{"formula": "O12RaSr3Zr4", "sg": "P4/mmm, no. 123", "xc": "r2SCANh", "net magnetic moment [μB per formula unit]": 0.00}
{"formula": "CaMnSn", "sg": "P4/nmm, no. 129", "xc": "DFT-LDA", "remark": "not the ground state", "net magnetic moment [μB per formula unit]": 3.98}
{"formula": "CoFe2Ge", "sg": "P4/mmm, no. 123", "xc": "optPBE-vdW", "net magnetic moment [μB per formula unit]": 5.21}
{"formula": "Hf2N2Ta", "sg": "R3m, no. 160", "xc": "r²SCAN", "net magnetic moment [μB per formula unit]": 0.00}
{"formula": "Hf6N8Nb", "sg": "Fm-3m, no. 225", "xc": "GGA-PBEsol", "net magnetic moment [μB per formula unit]": 0.00}
{"formula": "InNTi4", "sg": "Cmcm, no. 63", "xc": "r²SCAN", "net magnetic moment [μB per formula unit]": 0.28}
{"formula": "Li5Pd2", "sg": "Ibam, no. 72", "xc": "r²SCAN", "net magnetic moment [μB per formula unit]": 0.00}
{"formula": "O2PtZn", "sg": "Pc, no. 7", "xc": "r²SCAN", "net magnetic moment [μB per formula unit]": 0.00}
{"formula": "SrIr4B4", "sg": "P42/n", "xc": "r²SCAN", "net magnetic moment [μB per formula unit]": 0.00}
{"formula": "K4Ce3PaS8", "sg": "R-3m", "xc": "r2SCAN+rVV10", "net magnetic moment [μB per formula unit]": 5.00}
{"formula": "BrCrMgP", "sg": "Pmm2, no. 25", "xc": "GGA-PBEsol", "remark": "another spin order may be lower", "net magnetic moment [μB per formula unit]": 4.0}
{"formula": "Cl6CoNb", "sg": "R-3, no. 148", "xc": "r2SCAN+U", "remark": "the magnetic order is undecided", "net magnetic moment [μB per formula unit]": 0.00}
{"formula": "AgBa2Cl2O2", "sg": "I4/mmm, no. 139", "xc": "r²SCAN", "net magnetic moment [μB per formula unit]": 0.00}
{"formula": "Ac4C2Cl5", "sg": "Immm", "xc": "r2SCAN+rVV10", "net magnetic moment [μB per formula unit]": 0.00}
{"formula": "FeMg2O3", "sg": "C2/m, no. 12", "xc": "r2SCAN+U", "remark": "the magnetic order is undecided", "net magnetic moment [μB per formula unit]": 4.00}
{"formula": "BiITe", "sg": "P6_3mc, no. 186", "xc": "HSE06+D3", "net magnetic moment [μB per formula unit]": 0.00}
{"formula": "Ba3Ge2La2S4", "sg": "R-3m, no. 166", "xc": "r2SCAN+rVV10", "net magnetic moment [μB per formula unit]": 0.00}
{"formula": "AuCrInTe3", "sg": "Cmcm, no. 63", "xc": "r2SCAN+rVV10", "net magnetic moment [μB per formula unit]": 0.00}
{"formula": "Se6VW2", "sg": "C2/m, no. 12", "xc": "TASK", "remark": "another spin order may be lower", "net magnetic moment [μB per formula unit]": 1.07}
{"formula": "Ba2CoOsO6", "sg": "I4/mmm", "xc": "WC", "remark": "not the ground state", "net magnetic moment [μB per formula unit]": 3.92}
{"formula": "AuRb", "sg": "Cmcm, no. 63", "xc": "optB86b-vdW", "net magnetic moment [μB per formula unit]": 0.00}
{"formula": "Sr6NbO8", "sg": "Fm-3m", "xc": "r²SCAN", "net magnetic moment [μB per formula unit]": 0.00}
{"formula": "AuNa3O2", "sg": "Fmmm, no. 69", "xc": "r²SCAN", "net magnetic moment [μB per formula unit]": 0.00}
{"formula": "Th5Co9Si11", "sg": "I-4", "xc": "r²SCAN", "net magnetic moment [μB per formula unit]": 6.79}
{"formula": "Ir2Si3", "sg": "C2/m, no. 12", "xc": "r²SCAN", "net magnetic moment [μB per formula unit]": 0.00}
{"formula": "FeMnNi9Pt", "sg": "Amm2, no. 38", "xc": "r²SCAN", "remark": "another spin order may be lower", "net magnetic moment [μB per formula unit]": 13.35}
{"formula": "HgTe2Y3", "sg": "P-3m1, no. 164", "xc": "r2SCAN+rVV10", "net magnetic moment [μB per formula unit]": 0.00}
{"formula": "RuGe2", "sg": "C2/m", "xc": "r²SCAN", "net magnetic moment [μB per formula unit]": 0.00}
{"formula": "norbergite (F2Mg3O4Si)", "xc": "r²SCAN", "net magnetic moment [μB per formula unit]": 0.00}
{"formula": "Ge2S6Si", "sg": "R-3m, no. 166", "xc": "r2SCAN+rVV10", "net magnetic moment [μB per formula unit]": 0.00}
{"formula": "GeLi2Sr3Te2", "sg": "P-3m1, no. 164", "xc": "r2SCAN+rVV10", "net magnetic moment [μB per formula unit]": 0.00}
{"formula": "VCu63", "sg": "Fm-3m", "xc": "r²SCAN", "net magnetic moment [μB per formula unit]": 3.13}